{"compound": "Pt5Sb2", "space_group": "Cmcm", "method": "DFT (r2SCAN)", "Fermi-level DOS including spin-orbit effects [per eV per atom]": 0.53}
{"compound": "Sr3Pd4Bi2", "space_group": "C2/m", "method": "r2SCAN+rVV10", "Fermi-level DOS including spin-orbit effects [per eV per atom]": 0.22}
{"compound": "AuGeSiP3", "space_group": "Cm", "method": "DFT (r2SCAN)", "Fermi-level DOS including spin-orbit effects [per eV per atom]": 0.09}
{"compound": "CsFePuSe3", "space_group": "Cmcm", "method": "r2SCAN+rVV10", "Fermi-level DOS including spin-orbit effects [per eV per atom]": 0.34}